DFT results

MgHgSi<sub>2</sub>P<sub>4</sub> [I-4] by AM05 → unit-cell volume (16 atoms) 334.7 Å³
zinc tin arsenide (ZnSnAs<sub>2</sub>) [Fdd2] by DFT (PBEsol) → unit cell volume 803.0 Å³, number of atoms in the cell 32, volume per atom 25.10 Å³
rubidium lanthanum neptunium oxide (Rb<sub>4</sub>LaNp<sub>3</sub>O<sub>12</sub>) [Im-3m] by r2SCAN meta-GGA → unit cell volume (Z = 2) 663.2 Å³, volume per atom 16.58 Å³
B<sub>5</sub>N<sub>2</sub>As<sub>2</sub>Sb [R3m] by GFN1-xTB (tight binding) → conventional cell volume (hexagonal axes, Z = 3) 335.4 Å³
CuGa<sub>3</sub>Sb<sub>2</sub>Te<sub>2</sub> [P-4m2] by r2SCAN+rVV10 → unit-cell volume (8 atoms) 221.6 Å³
Al2 Ga1 In1 N4 [P-42m] by DFT (PBEsol) → conventional cell volume 94.61 Å³, number of formula units Z 1
Ta3Ni2Ga [C2/m] by r2SCAN meta-GGA → cell volume V (156 atoms) 2267 Å³
hafnium silver zinc nitride (Hf<sub>4</sub>AgZnN<sub>2</sub>) [P-6m2] by HSE06 hybrid DFT → conventional cell volume (Z = 1) 127.9 Å³
tungsten niobium silicide (WNbSi<sub>4</sub>) [P4/nmm] by DFT-LDA → cell volume V 165.3 Å³, number of formula units Z 2, volume per atom 13.78 Å³
zirconium titanium carbide (ZrTiC<sub>2</sub>) [C2/m] by PET-OMAD-S (machine-learned potential) → unit cell volume 181.7 Å³, number of formula units Z 4
Cd<sub>5</sub>Zn<sub>3</sub>S<sub>4</sub>Se<sub>4</sub> [Cm] by DFT (PBEsol) → unit cell volume 775.7 Å³, number of atoms in the cell 32, volume per atom 24.24 Å³
lithium lutetium chloride (LiLuCl<sub>4</sub>) [I4<sub>1</sub>/a] by mBEEF → unit cell volume 539.8 Å³, number of formula units Z 4
C<sub>7</sub>H<sub>5</sub>P [Pc] by r2SCAN+D3(BJ) → unit-cell volume 309.2 Å³, number of formula units Z 2
Zn2SeTe [R3m] by DFT (PBEsol) → conventional cell volume (hexagonal axes) 1206 Å³, number of atoms in the cell 48
Zn<sub>4</sub>SiN<sub>4</sub> [Cmcm] by r2SCAN meta-GGA → cell volume V 387.4 Å³, number of formula units Z 4, volume per atom 10.76 Å³
NaAlSe2 [C2/c] by r2SCAN meta-GGA → cell volume V (Z = 16) 1601 Å³, volume per atom 25.02 Å³